Simulation summary

Task: estimate the DFT (r2SCAN) result for HgMg2Se2Te (space group Cmc21, No. 36).
Answer: unit cell volume 704.4 Å³ and number of atoms in the cell 24